Calculated properties

r2SCAN gives MgMo2O7 (P21/c) a unit cell volume of 633.2 Å³, a number of formula units Z of 4 and a volume per atom of 15.83 Å³.
r2SCAN gives cubic Zr2TcFe (Fm-3m, #225) a unit cell volume of 275.0 Å³ and a number of formula units Z of 4.
r2SCAN gives monoclinic SrCaU2O8 (P21/m, #11) a unit cell volume (24 atoms) of 317.8 Å³ and a volume per atom of 13.24 Å³.
PBE+D3(BJ) gives CuGaPCl (Pmm2) a unit cell volume of 81.99 Å³ and a number of atoms in the cell of 4.